[HSEsol] B10 Pt1 Sr2 in Pbam, #55: total magnetic moment per atom = 0.0 μB per atom
[r2SCAN meta-GGA] ScNi4Ge in F-43m: total magnetic moment per atom = 0.0 μB per atom
[r2SCAN meta-GGA] Hf2 Sb1 Zr1 in Cmcm, #63: total magnetic moment per atom = 0.0 μB per atom
[HSE06 hybrid DFT] Ga2 Ge1 N4 Zn1 in P1, #1: total magnetic moment per atom = 0.0 μB per atom
[r2SCAN meta-GGA] Bi2 Co1 Ti4 in I4/mcm, #140 (remark: the magnetic order is undecided): total magnetic moment per atom = 0.0 μB per atom
[r2SCAN+rVV10] Cu2RuO5 in P4mm: total magnetic moment per atom = 0.0 μB per atom
[r2SCAN meta-GGA] Sc6Fe2Ge in Immm: total magnetic moment per atom = 0.2 μB per atom
[HSE06 hybrid DFT] spinel cadmium thioaluminate: total magnetic moment per atom = 0.0 μB per atom
[r2SCAN+U] Co1 F6 Li1 Ru1 in P-31c, #163: total magnetic moment per atom = 0.4 μB per atom
[r2SCAN+U] O30 Ti19 in P1, #1: total magnetic moment per atom = 0.0 μB per atom
[DFT-LDA] Au3 Cr2 Cu1 in P4/mmm, #123 (remark: not the ground state): total magnetic moment per atom = 1.2 μB per atom
[HSE06 hybrid DFT] Bi4Ta2O11 in P-1: total magnetic moment per atom = 0.0 μB per atom
[HSE06 hybrid DFT] Al2 Co1 Ni1 in P4/mmm, #123, with the lattice vectors of CoNiZn₂: total magnetic moment per atom = 0.3 μB per atom
[r2SCAN+U] Cl6 Li1 Pu1 Rb2 in Fm-3m, #225: total magnetic moment per atom = 0.5 μB per atom
[r2SCAN+U] Co1 Mg2 Se3 in Cmc2₁, #36: total magnetic moment per atom = 0.0 μB per atom
[r2SCAN+U] F9 K3 Ni1 Zn2 in P-3m1, #164: total magnetic moment per atom = 0.0 μB per atom
[r2SCAN+rVV10] Cs2AmCl4 in I4/mmm: total magnetic moment per atom = 1.0 μB per atom
[r2SCANh] Cd1 Mg30 O32 Zn1 in P4/mmm, #123: total magnetic moment per atom = 0.0 μB per atom
[optB86b-vdW] Se2 Sr1 in P6₃/mmc, #194: total magnetic moment per atom = 0.0 μB per atom
[r2SCAN meta-GGA] Sr3MgZn3 in Cmcm: total magnetic moment per atom = 0.0 μB per atom
[r2SCAN+rVV10] N1 Ni1 Se1 in P2₁/c, #14: total magnetic moment per atom = 0.0 μB per atom
[r2SCAN meta-GGA] B2 Fe1 Ru1 Y1 in I-4m2, #119: total magnetic moment per atom = 0.4 μB per atom
[r2SCAN meta-GGA] Co1 La2 Rh1 Si4 in Amm2, #38: total magnetic moment per atom = 0.0 μB per atom
[PBEsol+U] Co2 Cu1 F8 Sr1 in Cmmm, #65: total magnetic moment per atom = 0.6 μB per atom
[r2SCAN meta-GGA] Ba2 Co1 Zn4 in I4/mmm, #139: total magnetic moment per atom = 0.0 μB per atom
[r2SCAN meta-GGA] Al1 Ba1 Sr1 in I4mm, #107: total magnetic moment per atom = 0.1 μB per atom
[r2SCAN+U] CaMg6NiO8 in P4/mmm: total magnetic moment per atom = 0.0 μB per atom
[r2SCAN+U] Co1 O6 Sr2 Ta1 in C2/m, #12: total magnetic moment per atom = 0.0 μB per atom
[r2SCAN+U] Cl6 Li1 Np1 Tl1 in P-31c, #163: total magnetic moment per atom = 0.3 μB per atom
[r2SCAN meta-GGA] Gd2O3 in Ia-3 (remark: the magnetic order is undecided): total magnetic moment per atom = 0.0 μB per atom
[r2SCAN meta-GGA] Ag1 As3 Si2 in Cc, #9: total magnetic moment per atom = 0.0 μB per atom
[HSE06 hybrid DFT] Bi1 F9 V2 in P321, #150: total magnetic moment per atom = 0.3 μB per atom